Calculated properties

At the DFT-r2SCAN level, CuAgGeS2Te (space group Cm) (+1.5% equibiaxial strain in (010)) shows a min. optical phonon freq. at Γ (imag. as negative) of 40.12 cm-1.
At the r2SCAN+rVV10 level, KHoS2 (10-14) deposited on BaSnO3 (100) shows an interfacial work of separation of 2.08 J/m2, a shortest film–substrate distance of 2.43 angstrom and an interfacial dipole energy of 0.477 eV.